First-principles data

We ran r2SCAN meta-GGA on Nb2CN (Pmmn) and found that its conventional cell volume (Z = 2) is 88.32 Å³. We ran DFT-LDA on Y3AuAl3Si2 (P-62m) and found that its conventional cell volume (9 atoms) is 169.9 Å³ and its volume per atom is 18.88 Å³. When YZnAsO (P4/nmm) is calculated with HSE06 hybrid DFT, the conventional cell volume (Z = 2) is 138.3 Å³ and the volume per atom is 17.29 Å³. When rhombohedral NbSi₇C₈ (#160) is calculated with GFN1-xTB (tight binding), the conventional cell volume (hexagonal axes, 48 atoms) is 556.6 Å³. When triclinic Cd₂Ge₂PBi₂As (#1) is calculated with DFT (PBEsol), the conventional cell volume (8 atoms) is 225.5 Å³. When orthorhombic YNbN₂ (#62) is calculated with r2SCAN meta-GGA, the conventional cell volume is 201.4 Å³ and the number of atoms in the cell is 16. We ran BEEF-vdW on monoclinic AlTiTaO₆ (#7) and found that its conventional cell volume is 192.2 Å³, its number of atoms in the cell is 18 and its volume per atom is 10.68 Å³. We ran r2SCAN meta-GGA on Ag3NiSeF3 (P63) and found that its conventional cell volume is 254.4 Å³ and its number of formula units Z is 2. When trigonal ordered Mg₀.₅Hg₀.₅Te (#156) is calculated with SG4, the conventional cell volume is 135.7 Å³ and the number of atoms in the cell is 4. When T′-phase La₂CuO₄ is calculated with HSE06 hybrid DFT, the conventional cell volume is 200.2 Å³ and the number of formula units Z is 2. We ran DFT (PBEsol) on hexagonal CuYIn (#194) and found that its conventional cell volume (Z = 2) is 125.0 Å³ and its volume per atom is 20.83 Å³. When Y6RuS4 (Cmcm) is calculated with r2SCAN meta-GGA, the conventional cell volume (Z = 4) is 998.4 Å³.